Computed values

1. Cs2Ni2Mo3O12 [P213], temperature: 300, mass of: Cs, mass: 23.0: Boltzmann equation in r2SCAN+U, with Cs's mass set to 23 (remark: without scattering by spins) mean lattice thermal conductivity at 300 K by the Boltzmann equation in r2SCAN+U, with one element's mass changed 1.02 W/(m K), lattice thermal conductivity in its best direction at 300 K by the Boltzmann equation in r2SCAN+U, with one element's mass changed 1.02 W/(m K), lattice thermal conductivity in its worst direction at 300 K by the Boltzmann equation in r2SCAN+U, with one element's mass changed 1.02 W/(m K), ratio of the best direction's lattice thermal conductivity to the worst's at 300 K by the Boltzmann equation in r2SCAN+U, with one element's mass changed 1.00, mean lattice thermal conductivity with one isotope of each element at 300 K by the Boltzmann equation in r2SCAN+U, with one element's mass changed 1.02 W/(m K), lattice thermal conductivity along a at 300 K by the Boltzmann equation in r2SCAN+U, with one element's mass changed 1.02 W/(m K)